First-principles data

## WTa [Cmmm], interstitial N atom
r2SCAN meta-GGA results
N binding energy (one added atom): 1.39 eV
excess volume of the cell with one added N atom over the pristine cell: 7.0 Å³
change in the cell's net magnetic moment due to a single nitrogen interstitial: 0.00 μB